## SrVMoO6 in P1
r²SCAN+U results
calculated bandgap energy: 1.18 eV

## hafnium germanate in I41/a
DD-RSH-CAM with spin-orbit coupling results
calculated lowest direct band-to-band transition energy minus band gap in DD-RSH-CAM: 0.05 eV

## C2H10As2N2O4 in C2/c
r²SCAN+rVV10 and r²SCAN results
Froehlich coupling parameter of the electron polaron: 3.90
Eb (electron polaron): 252 meV
Fröhlich α (holes): 4.41
binding energy E_pol of a hole polaron: 283 meV
mean longitudinal optical phonon energy: 61 meV

## Ba5PtAu2O in Cmc21
DFT (r2SCAN) results
remark: metallic, and in good metals electrons carry most of the heat
K/G: 2.41
longitudinal elastic wave velocity (vl): 2.30 km/s
transverse wave speed cT: 1.19 km/s
mean sound velocity vm: 1.33 km/s
T_Debye: 121 K
minimum lattice contribution to the thermal conductivity: 0.24 W m⁻¹ K⁻¹

## amorphous Sn10Te90
r²SCAN with HSE06's shift results
remark: a learned potential made the glass; this method failed a lab check: Tauc gap, between like materials
calculated E_Tauc: 0.334 eV

## Ti2Ir2Cu2GaAl in P-4m2
DFT (r2SCAN) results
color coordinate L*: 76
a* value: 0.00
yellowness (b*): 8
CIE 1976 a,b chroma: 8

## NZP-type SrZr4(PO4)6, holes
HSE06 + SOC results
remark: The holes are so heavy that they may hop rather than move in bands, which the calculation assumes
Seebeck coefficient (1e+18 cm⁻³ doping, 900 K): 847 μV K⁻¹
Seebeck coefficient (1e+19 cm⁻³ doping, 900 K): 648 μV K⁻¹
Seebeck coefficient (1e+20 cm⁻³ doping, 900 K): 450 μV K⁻¹
Seebeck coefficient (1e+21 cm⁻³ doping, 900 K): 251 μV K⁻¹

## magnesium thioaluminate in R-3m, (0001) facet, S-terminated, with Al beneath, from the bulk band edges
r²SCAN+rVV10 results
CBM depth below vacuum: 3.15 eV